Computed values

NiRh$_{2}$Cs$_{2}$S$_{4}$ (Fmmm, no. 69) by SCAN+rVV10 (remark: another spin order may be lower) => magnetic moment 2.00 μB/formula unit
Cu$_{3}$Fe$_{3}$Sb$_{2}$As (P$\bar{6}$, no. 174) by HSE06 (remark: not the ground state) => magnetic moment 9.76 μB/formula unit
HfS$_{2}$ (P6$_{3}$mc, no. 186) by r²SCAN+rVV10 => magnetic moment 0.00 μB/formula unit
GdMnO3 (Pnma) by PBE+D3 => magnetic moment 3.0 μB/formula unit
Zn$_{2}$SeBr$_{2}$ (Cmc2$_{1}$, no. 36) by HSE06+D3 => magnetic moment 0.00 μB/formula unit
AgTe$_{3}$ (Im$\bar{3}$m, no. 229) by r²SCAN+rVV10 => magnetic moment 0.00 μB/formula unit
VBeLi$_{5}$SiO$_{8}$ (P$\bar{4}$2m, no. 111) by r2SCAN => magnetic moment 0.00 μB/formula unit
Hg$_{3}$SiF$_{6}$ (P2/m, no. 10) by rev-vdW-DF2 => magnetic moment 0.00 μB/formula unit
VNa$_{2}$KO$_{4}$ (P2$_{1}$/m, no. 11) by r2SCAN => magnetic moment 0.00 μB/formula unit
CoTiF6 (Fm-3m) by r²SCAN+rVV10 (remark: not the ground state) => magnetic moment 3.00 μB/formula unit
ZnBaOS (Cmcm, no. 63) by r2SCAN => magnetic moment 0.00 μB/formula unit
CdNdKTe$_{3}$ (Cmcm, no. 63) by r2SCAN (remark: 4f moments left out) => magnetic moment 0.00 μB/formula unit
CsBO$_{2}$ (P4$_{1}$2$_{1}$2, no. 92) by r²SCAN+rVV10 => magnetic moment 0.00 μB/formula unit
Y$_{3}$N$_{2}$Te (P6$_{3}$/mmc, no. 194) by r2SCAN => magnetic moment 0.00 μB/formula unit
W$_{7}$SnCa$_{23}$PoO$_{48}$ (P$\bar{1}$, no. 2) by r2SCAN => magnetic moment 0.00 μB/formula unit
K2Cr3As3 (Amm2) by r2SCAN => magnetic moment 2.67 μB/formula unit
Ti3HgB2F2 (P3m1) by r²SCAN+rVV10 (remark: the magnetic order is undecided) => magnetic moment 1.75 μB/formula unit
Ge$_{5}$Se$_{4}$S (C2/m, no. 12) by r2SCAN => magnetic moment 0.00 μB/formula unit
Co$_{8}$WTiTa$_{2}$ (P$\bar{4}$m2, no. 115) by r2SCAN (remark: another spin order may be lower) => magnetic moment 12.20 μB/formula unit
Co$_{5}$Mg$_{2}$B$_{4}$ (Pbam, no. 55) by r2SCAN => magnetic moment 3.51 μB/formula unit
MnTlAsI$_{6}$ (P312, no. 149) by r2SCAN (remark: other calculations of this phase find no net moment) => magnetic moment 5.00 μB/formula unit
Bi2Te3·4H2O (Cm) by optB86b-vdW => magnetic moment 0.00 μB/formula unit
Fe2Co5Ni (P4/mmm) by LDA (remark: another spin order may be lower) => magnetic moment 12.85 μB/formula unit
LuOBr (R$\bar{3}$m, no. 166) by r²SCAN+rVV10 => magnetic moment 0.00 μB/formula unit
PtK$_{2}$I$_{6}$ (P4/mnc, no. 128) by r²SCAN+rVV10 => magnetic moment 0.00 μB/formula unit
Ru$_{2}$InYO$_{7}$ (Imma, no. 74) by HSEsol (remark: not the ground state) => magnetic moment 4.00 μB/formula unit
GaIr$_{2}$Y$_{2}$ (Immm, no. 71) by r2SCAN => magnetic moment 0.00 μB/formula unit
BiCdNaCs$_{2}$Te (Pmc2$_{1}$, no. 26) by r²SCAN+rVV10 => magnetic moment 0.00 μB/formula unit
Al$_{4}$CoGd$_{2}$Ge$_{2}$ (I4/mmm, no. 139) by r2SCAN => magnetic moment 0.00 μB/formula unit
ZnMnTe2 (P-3m1) by WC (remark: not the ground state) => magnetic moment 4.48 μB/formula unit
NiLaSi$_{2}$ (Cmcm, no. 63) by r2SCAN => magnetic moment 0.00 μB/formula unit
CdSb$_{2}$O$_{6}$ (P312, no. 149) by r2SCAN => magnetic moment 0.00 μB/formula unit